{"formula": "Ni3PaS4", "sg": "Pm-3n", "xc": "DFT-r2SCAN", "volume of the conventional unit cell [Å³]": 254.7, "number of atoms in the cell": 16}
{"formula": "Eu2BN2Br", "sg": "R-3m", "xc": "DFT-r2SCAN", "unit cell volume (hexagonal axes, 18 atoms) [Å³]": 373.5}